First-principles data

Crystal; Symmetry; Functional; E_hull (compound itself excluded from the hull) [meV atom⁻¹]
CuFeS2 (copper iron sulfide); I-42d, #122; r²SCAN; -82
BeCN2; Cmc21; r²SCAN; -82